GGA-PBEsol predicts that silver lithium indium telluride (AgLiIn2Te4) [C2] has a volume of the unit cell (Z = 2) of 520.5 Å³.
r2SCAN+rVV10 predicts that LiGdHg30Se8S24 [Cm] has a unit cell volume of 3377 Å³ and a number of atoms in the cell of 128.
r²SCAN predicts that Ba2Cu4Sn3Bi intermetallic [P-4m2] has a cell volume V of 240.9 Å³, a number of formula units Z of 1 and a volume per atom of 24.09 Å³.
LDA predicts that calcium copper antimonide (Ca2CuSb) [I4/mmm] has a unit-cell volume of 188.2 Å³, a number of formula units Z of 2 and a volume per atom of 23.53 Å³.